Calculated properties

rhombohedral barium thorium oxide in R-3c was studied in DFT-r2SCAN, where its unit cell volume (hexagonal axes) equals 551.7 Å³ and its number of formula units Z equals 6.

Within DFT-HSE06, monoclinic W2BaO6 in C2/m is found to have a volume of the unit cell (18 atoms) of 271.4 Å³.

orthorhombic Ga4PN2As in Amm2 was studied in DFT-PBEsol, where its unit cell volume (16 atoms) equals 254.1 Å³ and its volume per atom equals 15.88 Å³.

Within DFT-r2SCAN, hexagonal tungsten monocarbide in P-6m2 is found to have a unit cell volume of 20.84 Å³, a number of formula units Z of 1 and a volume per atom of 10.42 Å³.

Within r2SCAN+rVV10, rhombohedral LiO8 in R-3m is found to have a cell volume (hexagonal axes, 27 atoms) of 313.2 Å³ and a volume per atom of 11.60 Å³.

monoclinic Ca2H13B3 in Pm was studied in DFT-r2SCAN, where its unit cell volume (Z = 1) equals 171.9 Å³ and its volume per atom equals 9.550 Å³.

Within revPBE, Ni4PdCuSn2 in R-3m is found to have a conventional cell volume (hexagonal axes, Z = 3) of 341.9 Å³ and a volume per atom of 14.25 Å³.

Ba4BiO6 in R-3c was studied in DFT-HSE06, where its unit cell volume (hexagonal axes, Z = 6) equals 1254 Å³.

Within DFT (LDA), Sb3AsSeS2 in Cm is found to have a volume of the conventional unit cell of 352.5 Å³ and a number of formula units Z of 2.

monoclinic CrWSi4 in C2/m was studied in r2SCAN+rVV10, where its conventional cell volume (12 atoms) equals 150.3 Å³.

Ga3NAs2 in P3m1 was studied in mBEEF, where its unit cell volume equals 113.9 Å³ and its number of atoms in the cell equals 6.

Within DFT-r2SCAN, cubic Ti2AgLaO6 in Fm-3m is found to have a cell volume (40 atoms) of 468.4 Å³ and a volume per atom of 11.71 Å³.

tetragonal ordered Cd0.2Hg0.8Se in I-4m2 was studied in PET-MAD-S 1.6 (machine-learned potential), where its cell volume V equals 592.1 Å³ and its number of atoms in the cell equals 20.

tetragonal Hg4Cs3F12 in P4/mmm was studied in DFT-r2SCAN, where its volume of the unit cell equals 368.4 Å³, its number of formula units Z equals 1 and its volume per atom equals 19.39 Å³.

Within DFT-PBEsol, Cu2ZnSnS4 in I-42m is found to have a conventional cell volume (16 atoms) of 311.9 Å³.

orthorhombic NiBa2Si3 in Pmm2 was studied in DFT-PBEsol, where its unit cell volume (Z = 1) equals 142.6 Å³.